Calculated properties

Crystal & Space group & Method & Remark & Result \\
\hline
CuMoO$_{4}$-III & - & TM & not the ground state & magnetic moment 1.00 μB per formula unit \\
Li$_{2}$CN$_{2}$ & I4/mmm & r2SCAN & - & net magnetic moment 0.00 μB/formula unit \\
TaTi$_{4}$CN$_{4}$ & P3m1 & mBEEF & doubtful: the run may have ended in a false, metastable or unconverged electronic or spin state; another spin order may be lower & magnetic moment per formula unit 3.08 μB \\
Sc2ZrO4S & P63/mmc & PBE & - & total magnetic moment 0.00 μB per formula unit \\
TiIr$_{5}$PtSn & P4/mmm & r2SCAN & - & total spin moment 0.00 μB per formula unit \\
InAlN2 & Pna21 & HSE06 & - & total magnetic moment 0.00 μB per formula unit \\
Y$_{2}$NiO$_{4}$ & Cmce & PBE+U & - & net moment per formula unit 0.00 μB \\
MnNi$_{3}$B$_{2}$C$_{2}$ & P$\bar{6}$m2 & LDA & - & total magnetic moment 0.36 μB per formula unit \\
La$_{2}$ZrO$_{5}$ & R$\bar{3}$m & r2SCAN & - & total spin moment 0.00 μB per formula unit \\
PbTi$_{3}$N & Pm-3m & r2SCAN & - & net moment 3.13 μB/formula unit \\
CaInBr3 & Cmcm & r2SCAN+rVV10 & - & net magnetisation per formula unit 0.00 μB \\
HfMn6Sn6 & P6/mmm & WC & other calculations of this phase find no net moment & total magnetic moment 13.02 μB/formula unit \\
Tl$_{6}$Se$_{2}$S & R$\bar{3}$ & HSE06+D3 & - & magnetic moment per formula unit 0.00 μB \\
Cu$_{2}$BeSiSe$_{4}$ & I$\bar{4}$2m & r2SCAN & - & total magnetic moment per formula unit 0.00 μB \\
KSr$_{2}$Cr$_{4}$P$_{4}$ & P4mm & r2SCAN+rVV10 & - & net magnetic moment 0.00 μB per formula unit \\
PdSnTe & P2$_{1}$3 & r2SCAN+rVV10 & - & magnetic moment 0.00 μB/formula unit \\
NaCu$_{15}$Zn$_{8}$Sn$_{8}$OTe$_{7}$Se$_{24}$ & P1 & HSEsol & - & net moment 0.00 μB/formula unit \\
Mn$_{3}$Si$_{2}$Te$_{6}$ & P$\bar{3}$1c & TM & not the ground state & net magnetic moment 13.67 μB/formula unit \\
MnI$_{2}$ & C2/m & r2SCAN+rVV10 & - & net magnetic moment 0.00 μB per formula unit \\
Zr2FeAl3 & R-3m & MVS & - & total magnetic moment per formula unit 1.97 μB \\
LiZn$_{8}$Zr$_{9}$N$_{18}$ & P3m1 & r2SCAN & - & total magnetic moment per formula unit 0.00 μB \\
MgCoRuO$_{6}$ & P$\bar{3}$1c & r2SCAN+U & - & net moment per formula unit 1.00 μB \\
LiUI$_{4}$ & C2/m & r2SCAN+rVV10 & - & magnetic moment 0.00 μB per formula unit \\
MgCrO2 & P2/c & r2SCAN+U & - & net magnetisation per formula unit 0.00 μB \\